Computed values

Crystal & Symmetry & Case & Method & Remark & Result \\
\hline
Ga$_2$NiRh$_2$MnTi$_2$ & P$\bar{4}$m2, tetragonal & - & AM05 & - & density of states within about 0.2 eV of the Fermi energy 0.429 states/eV per atom \\
Sb3SeS3 & P-1 & - & HSE06+SOC & - & intrinsic Seebeck coefficient at room temperature -1 μV/K; intrinsic Seebeck coefficient at 600 K -2 μV/K; intrinsic Seebeck coefficient at 900 K -4 μV/K \\
Ti2SnC MAX phase & P63/mmc & - & PBEsol+SOC & - & resistivity at room temperature with current parallel to a 11 micro-ohm cm; c-axis resistivity at room temperature 27 micro-ohm cm \\
ilmenite TiCoO$_3$ & - & - & HSE06 & in its own antiferromagnetic order & net magnetic moment μ 0.0 μB/atom \\
Zr2Ni2AlBi & I-42d & - & r2SCAN & - & average Zr vibrational frequency ω$_{av}$ 173 1/cm; average Ni vibrational frequency ω$_{av}$ 195 1/cm; average Al vibrational frequency ω$_{av}$ 277 1/cm; average Bi vibrational frequency ω$_{av}$ 112 1/cm \\
amorphous Si$_{64}$N$_{31}$H$_5$ (ρ = 2.608 g/cm³) & - & - & r²SCAN+rVV10 & a learned potential made the glass; this method failed its lab check; its conductivities tend to be low & Allen-Feldman thermal conductivity at 600 K 0.978 W/(m·K) \\
chalcopyrite SnZnN$_2$ & I$\bar{4}$2d, tetragonal & - & AM05 & doubtful: the gap is so narrow that the bands may be crossed or inverted & computed minimum vertical band gap 0.127 eV \\
Ag(111) [Fm$\bar{3}$m]/RbHoSe$_2$(10$\bar{1}$4) [R$\bar{3}$m] & - & - & r²SCAN+rVV10 & this method failed a lab check: work of separation & work of separation 0.713 J/m2 \\
VP$_2$Se$_6$ & R3, rhombohedral & - & r²SCAN+rVV10 & - & energy per unit area required to peel a layer from the bulk 17.4 meV/Å^2; exfoliation energy 65 meV atom⁻¹; single-layer work function Φ 5.71 eV; M$_{tot}$ (monolayer) 1 μB per formula unit \\
Pd$_3$RuGe$_2$Si$_2$ & P4mm, tetragonal & - & PBEsol+DMFT & - & largest local d moment surviving at long times in the paramagnet 0.356 μ_B; maximum short-time (τ = 0) d-shell moment 1.457 μ_B; quasiparticle mass enhancement 1/Z 1.543 \\
Ti$_2$Ba$_5$N$_6$ & P$\bar{1}$, triclinic & valence-band holes & HSE06+SOC & - & Seebeck coefficient S at T = 900 K and doping concentration 1e+18 cm⁻³ 778 μV/K; Seebeck coefficient S at T = 900 K and doping concentration 1e+19 cm⁻³ 580 μV/K; Seebeck coefficient S at T = 900 K and doping concentration 1e+20 cm⁻³ 381 μV/K; Seebeck coefficient S at T = 900 K and doping concentration 1e+21 cm⁻³ 181 μV/K \\
CoNi2Ag & R-3m & - & PBEsol+DMFT & - & largest local d moment surviving at long times in the paramagnet 1.279 μ_B; maximum short-time (τ = 0) d-shell moment 1.757 μ_B; quasiparticle mass enhancement 1/Z 3.007 \\
Sn$_2$AlLiO$_6$ & R3, rhombohedral & - & HSE06 & - & computed band gap 4.3 eV \\
ZrCa$_2$O$_4$ & Pbam, orthorhombic & Zr-on-Ca antisite defect & r²SCAN with HSE06 band edges & further charges may be stable & zero-phonon line energy E$_{ZPL}$ for capture of a hole by the defect with charge +1 4.48 eV; relaxation energy for hole capture in charge state +1 0.97 eV; average phonon energy for hole capture in charge state +1 67 meV; Huang–Rhys factor S (lower bound, hole capture, q = +1) 14.5; classical barrier for nonradiative hole capture in charge state +1 3.17 eV; emission maximum assuming radiative hole capture by a center of charge +1 3.51 eV \\
MoErO$_4$F & P2$_1$/c, monoclinic & Mo-on-Er antisite defect, in the growth that favours it most & r²SCAN with HSE06 band edges & further charges may be stable & formation energy at the VBM for charge state +3 -5.12 eV; formation energy at the VBM for charge state +2 -3.58 eV; formation energy at the VBM for charge state +1 -1.09 eV; formation energy at the VBM for charge state 0 1.92 eV; formation energy at the VBM for charge state -1 6.63 eV \\
RhSrAs & P2$_1$3, cubic & - & r2SCAN & - & elastic modulus c$_{11}$ 95.9 GPa; elastic modulus c$_{12}$ 76.2 GPa; elastic modulus c$_{44}$ 32.1 GPa \\
MnIn5I7 & Cm & - & r²SCAN+U+rVV10 & - & centre of gravity of the occupied I 5p states with respect to the top of the valence band -2.45 eV \\
AuVZr$_2$ & P4/mmm, tetragonal & - & HSE06 & - & density of states within about 0.2 eV of the Fermi energy 0.733 states/eV per atom; mean Fermi speed 5.459 10⁵ m/s \\
Pb$_4$SrSeS$_4$ & I4/m, tetragonal & - & HSE06 & - & computed min. direct gap 1.65 eV \\
ordered Mg$_{0.125}$Zn$_{0.875}$O & P3m1, trigonal & F at the O position, site 1a at 0 0 0.38, in the growth that favours it most & r²SCAN with HSE06 band edges & - & formation energy ΔE$_f$ with the Fermi level at the center of the bandgap -0.27 eV \\
Mg$_3$La$_2$Ca$_2$ & Cmmm, orthorhombic & - & r2SCAN & - & D$_{calc}$ 2.99 g/cm^3 \\
GaIn$_8$Mg$_6$ & R$\bar{3}$, rhombohedral & - & PET-MAD-S 1.6 (machine-learned potential) & - & c$_{44}$ 9.91 GPa; Poisson's ratio (Hill) 0.397; longitudinal sound velocity v$_l$ (polycrystalline) 3.152 km s⁻¹; S-wave velocity of the polycrystalline material 1.304 km s⁻¹; θ$_D$ from elastic constants 153.5 K \\
Au$_5$Pd$_2$Mg & Pbam, orthorhombic & - & r2SCAN & - & E$_{form}$ -0.3 eV per atom \\
NiCoCa$_4$O$_6$ & C2/m, monoclinic & - & r2SCAN & - & maximum atom-resolved spin moment 2.410 μ_B \\